Task: estimate the r2SCAN result for cubic gallium trifluoride [Fd-3m].
Answer: unit cell volume (64 atoms) 1017 Å³

Q: What does r2SCAN give for Mg5Cu4 [C2/m]?
A: The cell volume V (18 atoms) is 288.2 Å³.

Task: estimate the r2SCAN result for tetragonal Mn-Rh-Pd compound Mn<sub>2</sub>RhPd<sub>9</sub> [P4/mmm].
Answer: cell volume (Z = 1) 178.0 Å³

Task: estimate the PBEsol result for tetragonal Sr-Mg-La compound Sr<sub>4</sub>Mg<sub>5</sub>La [P4/mmm].
Answer: volume of the conventional unit cell 339.6 Å³ and number of atoms in the cell 10

Task: estimate the PBE+D3(BJ) result for monoclinic ordered Ta<sub>0.5</sub>Nb<sub>0.5</sub>OS [Cm].
Answer: cell volume V (12 atoms) 190.3 Å³

Task: estimate the PBEsol result for rhombohedral TaMoC<sub>2</sub> (tantalum molybdenum carbide) [R3m].
Answer: unit-cell volume (hexagonal axes, 12 atoms) 127.7 Å³

Q: What does GFN1-xTB (tight binding) give for orthorhombic ordered Ge<sub>0.25</sub>Si<sub>0.75</sub> [Pmm2]?
A: The volume of the unit cell (12 atoms) is 270.2 Å³.

Task: estimate the r2SCAN result for orthorhombic Sc<sub>2</sub>ZrN<sub>3</sub> (scandium zirconium nitride) [Immm].
Answer: volume of the unit cell 139.0 Å³ and number of atoms in the cell 12

Q: What does r2SCAN give for orthorhombic MnCu<sub>3</sub>Se<sub>2</sub>S<sub>2</sub> [Cmm2]?
A: The cell volume V is 333.6 Å³, the number of atoms in the cell is 16 and the volume per atom is 20.85 Å³.

Q: What does PBEsol give for trigonal GePbCSn [P3m1]?
A: The cell volume V is 275.4 Å³ and the number of formula units Z is 3.

Task: estimate the EAM (force field) result for monoclinic Al-W-Mo compound AlWMo<sub>2</sub> [P2/m].
Answer: unit-cell volume (Z = 1) 65.44 Å³

Task: estimate the r2SCAN result for cubic Sc-Be compound ScBe<sub>13</sub> [Fm-3c].
Answer: cell volume V (Z = 8) 1010 Å³

Task: estimate the PBEsol result for tetragonal HgZn<sub>2</sub>Te<sub>3</sub> (mercury zinc telluride) [I-4m2].
Answer: unit-cell volume (12 atoms) 358.2 Å³ and volume per atom 29.85 Å³

Task: estimate the r2SCAN result for W [Cccm].
Answer: unit-cell volume (12 atoms) 195.8 Å³

Task: estimate the PBEsol result for rock-salt TiN [Fm-3m].
Answer: unit-cell volume 74.42 Å³ and number of atoms in the cell 8

Q: What does rev-vdW-DF2 give for monoclinic Ga<sub>2</sub>TeS [Cm]?
A: The cell volume is 210.0 Å³ and the number of formula units Z is 2.

Q: What does r2SCAN+rVV10 give for monoclinic IrCd<sub>3</sub>Hg<sub>8</sub>Te<sub>8</sub>S<sub>4</sub> [Cm]?
A: The unit cell volume is 1444 Å³, the number of atoms in the cell is 48 and the volume per atom is 30.08 Å³.

Task: estimate the r2SCAN result for monoclinic CuFe<sub>3</sub>O<sub>6</sub> (copper iron oxide) [P2<sub>1</sub>].
Answer: unit cell volume (20 atoms) 197.4 Å³

Task: estimate the PBEsol result for wurtzite aluminum arsenide [P6<sub>3</sub>mc].
Answer: cell volume V 91.58 Å³, number of formula units Z 2 and volume per atom 22.89 Å³

Q: What does SevenNet-0 (machine-learned potential) give for Al2PSb [P4/mmm]?
A: The unit cell volume (4 atoms) is 80.57 Å³ and the volume per atom is 20.14 Å³.

Q: What does PBEsol give for In2AlAs2Sb [P3m1]?
A: The conventional cell volume is 170.2 Å³, the number of atoms in the cell is 6 and the volume per atom is 28.37 Å³.

Task: estimate the r2SCAN+rVV10 result for monoclinic In<sub>4</sub>CdSb<sub>4</sub>S [Cm].
Answer: volume of the conventional unit cell 653.8 Å³, number of atoms in the cell 20 and volume per atom 32.69 Å³

Q: What does PET-OMAD-S (machine-learned potential) give for CoCuAl2 [Cmme]?
A: The unit cell volume is 194.1 Å³ and the number of formula units Z is 4.

Task: estimate the r2SCAN+rVV10 result for trigonal PtWSe<sub>4</sub> (platinum tungsten selenide) [P312].
Answer: cell volume 1531 Å³, number of formula units Z 12 and volume per atom 21.26 Å³

Q: What does r2SCAN+rVV10 give for Ba3Bi2MgO9 [P63/mmc]?
A: The volume of the unit cell (Z = 2) is 453.0 Å³.

Q: What does PET-MAD-S 1.6 (machine-learned potential) give for cubic AlGa<sub>3</sub>P<sub>4</sub> (aluminum gallium phosphide) [P-43m]?
A: The conventional cell volume is 162.5 Å³ and the number of formula units Z is 1.

Q: What does PBEsol give for trigonal Au-Ag-Ni-In compound AuAgNi<sub>6</sub>In<sub>4</sub> [P3m1]?
A: The unit cell volume is 176.4 Å³, the number of formula units Z is 1 and the volume per atom is 14.70 Å³.

Task: estimate the r2SCAN+D3(BJ) result for trigonal HfTaSnS<sub>6</sub> (hafnium tantalum tin sulfide) [P3m1].
Answer: conventional cell volume 193.1 Å³, number of formula units Z 1 and volume per atom 21.46 Å³

Q: What does r2SCAN give for rhombohedral Sr-Mg-Au-Sn compound SrMg<sub>2</sub>Au<sub>2</sub>Sn<sub>2</sub> [R-3m]?
A: The volume of the unit cell (hexagonal axes, Z = 3) is 501.5 Å³ and the volume per atom is 23.88 Å³.

Task: estimate the LDA result for trigonal SrRh<sub>2</sub>Se<sub>6</sub> (strontium rhodium selenide) [P-31m].
Answer: unit cell volume 200.4 Å³ and number of formula units Z 1

Task: estimate the PBEsol result for PtPd2NiSi4 [Pm].
Answer: unit-cell volume (Z = 1) 111.7 Å³

Q: What does PET-OMat-S (machine-learned potential) give for tetragonal TiCrN (titanium chromium nitride) [P4/nmm]?
A: The cell volume is 62.88 Å³, the number of formula units Z is 2 and the volume per atom is 10.48 Å³.